Calculated properties

[r2SCAN meta-GGA] MgCu3 in Pm-3m: reflectance dip wavelength = 500 nm, reflectance at the local minimum of the reflection spectrum = 46 %
[r2SCAN and r2SCAN+rVV10] In7Te10 in R32: highest infrared-active longitudinal optical mode frequency = 198 cm^-1
[r2SCAN meta-GGA] CdPb7 in Fm-3m: mean atomic volume = 30 A^3/atom
[HSE06 with spin-orbit coupling where it matters, at 300 K] LiBeP in P4/nmm: m*_DOS,h (HSE06) = 1.61 m_0
[r2SCAN meta-GGA] YFeScCrN4 in P2_1/m: D_calc = 5.58 g cm⁻³, ΔE vs. competing phases = 126 meV/atom, E_coh = 5.60 eV per atom
[r2SCAN+U] AmTiSi3O9 in P-6c2: Js = 0.45 T, spin polarisation at the Fermi level = 100 %
[r2SCAN meta-GGA] CaCu9Ag2 in R-3m: electronic DOS at the Fermi energy = 0.31 per eV per atom
[r2SCAN meta-GGA] Sc4C3 in I-43d: D_calc = 3.84 g cm⁻³, ΔE vs. competing phases = -46 meV/atom, E_coh = 6.21 eV per atom
[r2SCAN+rVV10] Cs2CeAg2Se4 in C2/m: distance to the convex hull = 0.0 meV/atom, E_coh = 3.84 eV per atom, D_calc = 5.82 g cm⁻³
[r2SCAN meta-GGA] Zr6O in P-31m: dν/dP of the highest-wavenumber mode = 5.8 cm-1/GPa, mode Grüneisen parameter γ of the highest optical phonon = 1.69, lowest mode Grüneisen constant from 50 cm-1 upwards = 0.3, modulus of volume elasticity = 116 GPa
[HSE06 hybrid DFT] sinoite (disilicon dinitride oxide), P–F defect pair (PSi–FO) (remark: shallow levels aren't counted): maximum stable charge = 2 e
[r2SCAN meta-GGA] Sc3Si5 contact on BAs (110): interfacial energy = 0.13 J m⁻²
[r2SCAN with HSE06 band edges] Cu2HgGeSeS3 in Cm, N incorporated on the S sublattice (NS), on the 2a site, fractional coordinates 0.89, 0, 0.75: trap level Et − Ev (0/−) = 0.04 eV, trap depth Ec − Et (0/−) = 0.90 eV
[r2SCAN with HSE06's shift] amorphous (SnO2)0.837(In2O3)0.163 (remark: a learned potential made the glass): optical constant n at 633 nm = 2.103
[r2SCAN meta-GGA] YScGeO5 (11-2) surface in C2/c, terminated by O over O and O, from the bulk band edges: valence band maximum below the vacuum level = 6.8 eV
[r2SCAN meta-GGA] BaLaF5 in C2/c: La quadrupolar coupling magnitude = 54.7 MHz, highest La NQR frequency = 11.7 MHz
[r2SCAN meta-GGA] Y3Zn3Al2 in Cmcm: plasma frequency = 2.84 eV, square root of the mean-square Fermi velocity = 3.21 ×10⁵ m/s, bulk resistivity × electron mean free path = 22.1 ×10⁻¹⁶ Ω m², lowest plasma frequency ωp = 2.60 eV, largest principal plasma frequency = 3.25 eV, resistivity scaling figure of merit ρλ for the best axis = 17.5 ×10⁻¹⁶ Ω m²
[r2SCAN meta-GGA] Y2Co12Si7 in P-6: minimum Co–Si interatomic distance = 2.17 Å, minimum Y–Si interatomic distance = 2.91 Å
[r2SCAN meta-GGA] Ca4CuP3 in P6_3/mmc: static εr = 16
[r2SCAN+rVV10] I-42d AgAlS2(110) on Cmcm InBr(111): interface separation energy = 0.62 J m⁻², shortest nearest-neighbor distance across the interface = 2.42 Å, interface dipole potential step ΔV = 0.95 eV
[OFR2] PtAu4 in I4/m, neutral Au-on-Pt antisite, 30-atom cell, Pt-rich (remark: doubtful: it includes the strain energy of another functional's geometry): formation energy E_f = -0.2 eV
[r2SCAN+rVV10] C6H8CuIN2 in P2_1/c: distance to the convex hull = 173 meV/atom, E_coh = 4.54 eV per atom, D_calc = 2.54 g cm⁻³, formation enthalpy with spin-orbit coupling = -0.091 eV per atom
[r2SCAN meta-GGA] Rb2SrSe2O8 in R-3m (remark: doubtful): directionally averaged hole effective mass (harmonic mean) = 4.854 m_0
[r2SCAN with HSE06 band edges] ScB12 contact on 6H-SiC (0001) (remark: this method failed its lab check): Ec − EF at the interface = 0.52 eV, EF − Ev at the interface = 2.38 eV
[r2SCAN with HSE06 band edges] B20 RuGe in P213, Al on Ge's site: trap level Et − Ev (0/−) = 0.01 eV, trap depth Ec − Et (0/−) = 0.60 eV
[DFT (PBEsol)] Sn3GeS4 in R3m: mean atomic volume = 23 A^3/atom
[DFT (PBEsol)] AuAg in R-3m: mean atomic volume = 17 A^3/atom
[HSE06 hybrid DFT] Ba2CuMoO6 in C2/m: computed VBM–CBM gap = 3.3 eV
[r2SCAN meta-GGA] CaZn2Ga2 in I4/mmm: reflectance dip wavelength = 460 nm, reflectance at the local minimum of the reflection spectrum = 52 %
[r2SCAN meta-GGA] Zr3Zn2Al3 in Cmcm: formation enthalpy = -0.5 eV per atom
[r2SCAN+U] Na2Fe(SO4)2·4H2O in P2_1/c: C46 = -1.5 GPa
[r2SCAN meta-GGA] ScMnAsO (100) surface in P4/nmm, terminated by ScMnAsO over ScMnAsO, from the bulk band edges: surface electron affinity (EA) = 3.4 eV